FeB-type ZrGe
functional: r²SCAN
heat capacity at constant pressure at 300 K: 47.8 J/(mol K)
specific heat at 300 K: 0.292 J/(g K)
electrons part of heat capacity: 0.4 J/(mol K)

C54 TiGe2
functional: r²SCAN
heat capacity at constant pressure at 300 K: 71.7 J/(mol K)
specific heat at 300 K: 0.372 J/(g K)
electrons part of heat capacity: 0.6 J/(mol K)

C15 NbCr2 [Fd-3m]
functional: r²SCAN
heat capacity at constant pressure at 300 K: 70.8 J/(mol K)
specific heat at 300 K: 0.359 J/(g K)
electrons part of heat capacity: 2.1 J/(mol K)
experiment: heat capacity 17.45 cal/(mol K) (298 K)

Ru2MnGe [Fm-3m]
functional: r²SCAN
heat capacity at constant pressure at 300 K: 95.2 J/(mol K)
specific heat at 300 K: 0.289 J/(g K)
electrons part of heat capacity: 1.6 J/(mol K)